{"compound": "Fe6Ga2Al", "space_group": "P-3m1", "method": "r2SCAN", "volume of the unit cell [Å³]": 223.0, "number of atoms in the cell": 18, "volume per atom [Å³]": 12.39}
{"compound": "rock-salt hafnium carbide", "method": "PBE", "volume of the unit cell (Z = 4) [Å³]": 98.62}
{"compound": "TiVO3", "space_group": "R3c", "method": "r2SCAN+U", "volume of the unit cell (hexagonal axes) [Å³]": 312.0, "number of atoms in the cell": 30, "volume per atom [Å³]": 10.40}
{"compound": "SrAuSb", "space_group": "P6_3/mmc", "method": "optB88-vdW", "volume of the unit cell [Å³]": 170.4, "number of atoms in the cell": 6}
{"compound": "CuInO", "space_group": "P-3", "method": "r2SCAN", "volume of the unit cell (Z = 24) [Å³]": 977.0}
{"compound": "TmAgSe2", "space_group": "P2_12_12_1", "method": "r2SCAN", "volume of the unit cell (Z = 4) [Å³]": 386.1}
{"compound": "ordered Cs0.2Na0.8Cl", "space_group": "Immm", "method": "LDA", "volume of the unit cell [Å³]": 491.9, "number of atoms in the cell": 20}
{"compound": "CaHfS3 (calcium hafnium sulfide)", "space_group": "R32", "method": "PBE", "volume of the unit cell (hexagonal axes) [Å³]": 710.8, "number of formula units Z": 6}